Computed values

| Crystal | Symmetry | Method | Remark | Result |
|---|---|---|---|---|
| Li2Ag2SeTe | P-6m2 | DFT (LDA) | doubtful: it relaxed to a cell whose proportions differ from the given one's by over 8% | conventional cell volume 115.8 Å³; number of formula units Z 1 |
| MoTa₄Ti | F4̄3m, no. 216 | DFT-PBEsol | - | conventional cell volume (24 atoms) 430.5 Å³ |
| GaAl₇Te₃Se₃S₂ | Pm, no. 6 | PET-OMAD-S+D3(BJ) (machine-learned potential) | - | conventional cell volume 392.3 Å³; number of formula units Z 1 |
| TlKCl₂ | R3̄m, no. 166 | DFT-PBEsol | - | conventional cell volume (hexagonal axes, 12 atoms) 374.0 Å³; volume per atom 31.16 Å³ |